Calculations on tetragonal CuCa2SrBa (#123) with DFT (r2SCAN) yield a second-order elastic constant C11 of 36.6 GPa, a second-order elastic constant C12 of 9.2 GPa, a second-order elastic constant C13 of 9.3 GPa, a second-order elastic constant C33 of 36.9 GPa, a second-order elastic constant C44 of 10.3 GPa and a second-order elastic constant C66 of 11.8 GPa. With DFT (r2SCAN), we obtain for hexagonal Al3AuPd2Hf3 (#189) a (ρλ)_max (worst transport axis) of 46.4 ×10⁻¹⁶ Ω m². With DFT (r2SCAN), we obtain for hexagonal BiInMg14 (#187) an average Bader volume of Mg of 13.9 Å^3, an average Bader volume of In of 54.1 Å^3 and an average Bader volume of Bi of 52.5 Å^3. With r2SCAN+SOC, we obtain for holes in tetragonal Ir5Mg2B2As (#127) (remark: The undoped crystal's own electrons and holes change the coefficient by 10 μV/K or more up to 10²¹ per cm³ at 300 K, up to 10²¹ at 600 K and up to 10²¹ at 900 K, and the second set's often at heavier doping and lower temperature too. Those values, of which some even have their sign reversed, hang on the overlap, and on giving electrons and holes the same relaxation time. r2SCAN can close a real gap) a Seebeck coefficient (1e+18 cm⁻³ doping, 600 K) of -5 uV/K, a Seebeck coefficient (1e+19 cm⁻³ doping, 600 K) of -5 uV/K, a Seebeck coefficient (1e+20 cm⁻³ doping, 600 K) of -6 uV/K and a Seebeck coefficient (1e+21 cm⁻³ doping, 600 K) of -6 uV/K. With DFT (r2SCAN), we obtain for hexagonal In3Zr5Hf (#193) a mean atomic volume of 22.2 Å³/atom. With DFT (r2SCAN), we obtain for rhombohedral RhInF6 (#148) a ΔE_hull of 19 meV per atom, a cohesive energy E_c of 3.93 eV per atom and a D_calc of 5.27 g/cc. Calculations on cubic V2RbCsN4 (#216) (under uniaxial strain of -1% in the [110] direction) with DD-RSH-CAM yield a calculated lowest direct bandgap of 1.388 eV. Calculations on Cs2Mo3O10 (C2/c) with hybrid DFT (HSE06) yield a calculated band gap of 4.93 eV. Calculations on electron transport in hexagonal TlMgY (#189) with r2SCAN+SOC (remark: The undoped crystal's own electrons and holes change the coefficient by 10 μV/K or more up to 10²⁰ per cm³ at 300 K, up to 10²¹ at 600 K and up to 10²¹ at 900 K, and the second set's often at heavier doping and lower temperature too. Those values hang on the overlap, and on giving electrons and holes the same relaxation time. r2SCAN can close a real gap. HSE06 gives these bands no gap) yield a Seebeck coefficient (1e+18 cm⁻³ doping, 300 K) of -27 uV/K, a Seebeck coefficient (1e+19 cm⁻³ doping, 300 K) of -28 uV/K, a Seebeck coefficient (1e+20 cm⁻³ doping, 300 K) of -31 uV/K and a Seebeck coefficient (1e+21 cm⁻³ doping, 300 K) of -37 uV/K. With DFT (r2SCAN), we obtain for tetragonal SnY2Ge2 (#127) an interband imaginary permittivity ε″ at 3 eV of 18 and an interband imaginary permittivity ε″ at 5 eV of 9.2. With DFT (r2SCAN), we obtain for CaNiAl5 (P4/mmm) a calculated band gap of 0.00 eV. With r2SCAN+U+rVV10, we obtain for orthorhombic In2MnLiCl5 (#36) a ΔE_hull of 36 meV per atom and a D_calc of 3.45 g/cc.